According to DFT (r2SCAN), Mg2HfPd3 (space group P4/mmm) has a unit-cell volume of 101.0 Å³, a number of formula units Z of 1 and a volume per atom of 16.83 Å³. At the DFT (r2SCAN) level, hexagonal Ti6BGaSi (space group P-6, No. 174) shows a conventional cell volume (9 atoms) of 134.3 Å³.